FeMnGe (space group P-3m1) by r2SCAN meta-GGA => plasma frequency 4.05 eV, rms Fermi velocity 3.81 ×10⁵ m/s, resistivity times mean free path 12.5 ×10⁻¹⁶ Ω m², lowest plasma frequency 3.29 eV, highest plasma frequency 4.38 eV, resistivity times mean free path along best axis 10.7 ×10⁻¹⁶ Ω m²
Mo2WTe4S2 (space group P3m1) by r2SCAN+rVV10 => plasma frequency 0.38 eV, rms Fermi velocity 1.65 ×10⁵ m/s, resistivity times mean free path 633 ×10⁻¹⁶ Ω m², lowest plasma frequency 0.01 eV, highest plasma frequency 0.47 eV, resistivity times mean free path along best axis 422 ×10⁻¹⁶ Ω m²
ZnLa3N (space group Pnma) by r2SCAN+rVV10 => plasma frequency 1.60 eV, rms Fermi velocity 2.54 ×10⁵ m/s, resistivity times mean free path 55.5 ×10⁻¹⁶ Ω m², lowest plasma frequency 1.47 eV, highest plasma frequency 1.81 eV, resistivity times mean free path along best axis 46.0 ×10⁻¹⁶ Ω m²
AgPd8La3 (space group R3m) by r2SCAN meta-GGA => plasma frequency 2.06 eV, rms Fermi velocity 2.93 ×10⁵ m/s, resistivity times mean free path 37.8 ×10⁻¹⁶ Ω m², lowest plasma frequency 1.78 eV, highest plasma frequency 2.18 eV, resistivity times mean free path along best axis 33.8 ×10⁻¹⁶ Ω m²
La5Pt2 (space group C2/c) by r2SCAN meta-GGA => plasma frequency 1.81 eV, rms Fermi velocity 1.87 ×10⁵ m/s, resistivity times mean free path 30.5 ×10⁻¹⁶ Ω m², lowest plasma frequency 1.71 eV, highest plasma frequency 1.90 eV, resistivity times mean free path along best axis 27.7 ×10⁻¹⁶ Ω m²
IrRh2Te6 (space group C2/m) by r2SCAN meta-GGA => plasma frequency 2.04 eV, rms Fermi velocity 4.91 ×10⁵ m/s, resistivity times mean free path 61.7 ×10⁻¹⁶ Ω m², lowest plasma frequency 1.08 eV, highest plasma frequency 2.38 eV, resistivity times mean free path along best axis 43.4 ×10⁻¹⁶ Ω m²
Ag5Zn2Al4 (space group C2/m) by r2SCAN meta-GGA => plasma frequency 5.95 eV, rms Fermi velocity 9.26 ×10⁵ m/s, resistivity times mean free path 13.8 ×10⁻¹⁶ Ω m², lowest plasma frequency 5.33 eV, highest plasma frequency 6.34 eV, resistivity times mean free path along best axis 12.6 ×10⁻¹⁶ Ω m²
Sr2ScRh4Sb3 (space group P-4m2) by r2SCAN meta-GGA => plasma frequency 2.73 eV, rms Fermi velocity 3.85 ×10⁵ m/s, resistivity times mean free path 27.0 ×10⁻¹⁶ Ω m², lowest plasma frequency 2.58 eV, highest plasma frequency 2.80 eV, resistivity times mean free path along best axis 25.7 ×10⁻¹⁶ Ω m²
PuSe (space group R-3m) by r2SCAN meta-GGA => plasma frequency 0.97 eV, rms Fermi velocity 1.19 ×10⁵ m/s, resistivity times mean free path 71.8 ×10⁻¹⁶ Ω m², lowest plasma frequency 0.55 eV, highest plasma frequency 1.12 eV, resistivity times mean free path along best axis 56.0 ×10⁻¹⁶ Ω m²
BiSn4In7 (space group C2/m) by r2SCAN meta-GGA => plasma frequency 6.83 eV, rms Fermi velocity 10.1 ×10⁵ m/s, resistivity times mean free path 11.4 ×10⁻¹⁶ Ω m², lowest plasma frequency 6.06 eV, highest plasma frequency 7.89 eV, resistivity times mean free path along best axis 8.61 ×10⁻¹⁶ Ω m²
CaZnIn2 (space group Cmcm) by r2SCAN meta-GGA => plasma frequency 4.53 eV, rms Fermi velocity 7.60 ×10⁵ m/s, resistivity times mean free path 19.2 ×10⁻¹⁶ Ω m², lowest plasma frequency 4.45 eV, highest plasma frequency 4.68 eV, resistivity times mean free path along best axis 17.7 ×10⁻¹⁶ Ω m²
ZnPtPd2 (space group P4/mmm) by r2SCAN meta-GGA => plasma frequency 6.00 eV, rms Fermi velocity 4.36 ×10⁵ m/s, resistivity times mean free path 6.89 ×10⁻¹⁶ Ω m², lowest plasma frequency 5.85 eV, highest plasma frequency 6.29 eV, resistivity times mean free path along best axis 6.35 ×10⁻¹⁶ Ω m²
InCu2Mg2Sc5 (space group P4/mbm) by r2SCAN meta-GGA => plasma frequency 3.01 eV, rms Fermi velocity 2.87 ×10⁵ m/s, resistivity times mean free path 17.5 ×10⁻¹⁶ Ω m², lowest plasma frequency 1.94 eV, highest plasma frequency 4.44 eV, resistivity times mean free path along best axis 8.91 ×10⁻¹⁶ Ω m²
ZrCuGaGe (space group P4/nmm) by r2SCAN meta-GGA => plasma frequency 5.24 eV, rms Fermi velocity 6.06 ×10⁵ m/s, resistivity times mean free path 11.3 ×10⁻¹⁶ Ω m², lowest plasma frequency 4.82 eV, highest plasma frequency 5.45 eV, resistivity times mean free path along best axis 10.7 ×10⁻¹⁶ Ω m²
Fe8ZrSc3 (space group R3m) by r2SCAN meta-GGA => plasma frequency 3.08 eV, rms Fermi velocity 4.42 ×10⁵ m/s, resistivity times mean free path 24.7 ×10⁻¹⁶ Ω m², lowest plasma frequency 2.97 eV, highest plasma frequency 3.13 eV, resistivity times mean free path along best axis 24.3 ×10⁻¹⁶ Ω m²
TaNb6Zn (space group Amm2) by r2SCAN meta-GGA => plasma frequency 5.25 eV, rms Fermi velocity 4.07 ×10⁵ m/s, resistivity times mean free path 8.31 ×10⁻¹⁶ Ω m², lowest plasma frequency 4.79 eV, highest plasma frequency 6.05 eV, resistivity times mean free path along best axis 5.91 ×10⁻¹⁶ Ω m²
Cu5Si2 (space group Cmcm) by r2SCAN meta-GGA => plasma frequency 7.45 eV, rms Fermi velocity 9.07 ×10⁵ m/s, resistivity times mean free path 8.37 ×10⁻¹⁶ Ω m², lowest plasma frequency 5.77 eV, highest plasma frequency 8.35 eV, resistivity times mean free path along best axis 6.67 ×10⁻¹⁶ Ω m²
FeScGe (space group Pnma) by r2SCAN meta-GGA => plasma frequency 2.62 eV, rms Fermi velocity 2.60 ×10⁵ m/s, resistivity times mean free path 19.6 ×10⁻¹⁶ Ω m², lowest plasma frequency 2.27 eV, highest plasma frequency 3.07 eV, resistivity times mean free path along best axis 13.7 ×10⁻¹⁶ Ω m²
CaAg2Ge (space group Cm) by r2SCAN meta-GGA => plasma frequency 3.17 eV, rms Fermi velocity 4.88 ×10⁵ m/s, resistivity times mean free path 25.7 ×10⁻¹⁶ Ω m², lowest plasma frequency 2.51 eV, highest plasma frequency 4.06 eV, resistivity times mean free path along best axis 16.3 ×10⁻¹⁶ Ω m²
Ba5InAl5 (space group P-6m2) by r2SCAN meta-GGA => plasma frequency 2.24 eV, rms Fermi velocity 3.68 ×10⁵ m/s, resistivity times mean free path 39.4 ×10⁻¹⁶ Ω m², lowest plasma frequency 2.17 eV, highest plasma frequency 2.28 eV, resistivity times mean free path along best axis 38.3 ×10⁻¹⁶ Ω m²
CaLaAg2 (space group P4/mmm) by r2SCAN meta-GGA => plasma frequency 4.80 eV, rms Fermi velocity 5.29 ×10⁵ m/s, resistivity times mean free path 12.0 ×10⁻¹⁶ Ω m², lowest plasma frequency 4.63 eV, highest plasma frequency 5.12 eV, resistivity times mean free path along best axis 11.0 ×10⁻¹⁶ Ω m²
InRhZr2 (space group P4/mmm) by r2SCAN meta-GGA => plasma frequency 3.49 eV, rms Fermi velocity 3.58 ×10⁵ m/s, resistivity times mean free path 15.6 ×10⁻¹⁶ Ω m², lowest plasma frequency 3.48 eV, highest plasma frequency 3.50 eV, resistivity times mean free path along best axis 15.4 ×10⁻¹⁶ Ω m²
SnLa7 (space group Fm-3m) by r2SCAN meta-GGA => plasma frequency 3.19 eV, rms Fermi velocity 3.21 ×10⁵ m/s, resistivity times mean free path 16.4 ×10⁻¹⁶ Ω m²
Co4Fe3Ge2 (space group P-3m1) by r2SCAN meta-GGA => plasma frequency 5.52 eV, rms Fermi velocity 4.64 ×10⁵ m/s, resistivity times mean free path 11.9 ×10⁻¹⁶ Ω m², lowest plasma frequency 5.02 eV, highest plasma frequency 5.76 eV, resistivity times mean free path along best axis 10.8 ×10⁻¹⁶ Ω m²